crystal, symmetry, system, theory, result
K2Cr2AsSe6, C2/m, -, r²SCAN+rVV10, K 3p electron count per atom (filled states) 6.0; occupied K 3p band centre relative to the VBM -14.20 eV; Cr 3d electron count per atom (filled states) 4.7; occupied Cr 3d band centre relative to the VBM -2.08 eV; As 4s electron count per atom (filled states) 1.8; occupied As 4s band centre relative to the VBM -10.64 eV
(100) VIr2Al8 surface, Immm, terminated by VIr2Al8 over VIr2Al8, r2SCAN meta-GGA, vertical relaxation of surface aluminum (negative towards the centre of the slab) 0.02 Å; vertical relaxation of surface vanadium (negative towards the centre of the slab) -0.21 Å; vertical relaxation of surface iridium (negative towards the centre of the slab) -0.10 Å
Ac3O4At, P4/mmm, -, r2SCAN meta-GGA, ΔHf -3.36 eV per atom
TiTaV2O6, P1, -, r²SCAN+U, cell volume per atom 11.0 A^3/atom